DFT results

crystal & space group & case & theory & result & measured \\
\hline
RbNaO & R-3m, No. 166 & - & PET-OMat-S (machine-learned potential) & lowest q = 0 optical phonon frequency ν_opt (minus sign if imaginary) 57.73 1/cm & - \\
Nb3Ga2 & P4/mbm & (221) surface & r²SCAN & γ_surf 2.4 J/m² & - \\
AGGS (AgGaGeS4) & I-4, No. 82 & - & HSE & computed electronic band gap 3.1 eV & AgGaGeS4 (Fdd2): band gap 2.95 eV \\
CaAgSn2S4 & P2/m, No. 10 & - & r²SCAN & V_zz(Ag) 0.82 ×10²¹ V/m²; electric field gradient asymmetry η at the silver nucleus 0.60; V_zz(Ca) 0.47 ×10²¹ V/m²; electric field gradient asymmetry η at the calcium nucleus 0.25; absolute value of eQV_zz/h at the calcium nucleus 0.460 MHz; highest NQR transition frequency for Ca 0.098 MHz & - \\
KBa2Mg2Mn3As5 & P4/nmm, No. 129 & - & r2SCAN+rVV10 & K_0 44 GPa & - \\
Sr3Au2Al7 & R-3m & - & rMS-RPBEl & computed electronic band gap 0.0 eV & - \\
K4PbF6 & R-3c, No. 167 & neutral K vacancy (8-fold site), periodic cell with 44 atoms & GGA-PBEsol & total spin moment per cell 1 Bohr magnetons & - \\
silicon (Si) & C2/m, No. 12 & - & r²SCAN & second-order elastic constant C11 150 GPa; second-order elastic constant C12 36.6 GPa; second-order elastic constant C13 58.8 GPa; second-order elastic constant C22 181 GPa; second-order elastic constant C23 48.6 GPa; second-order elastic constant C33 179 GPa & - \\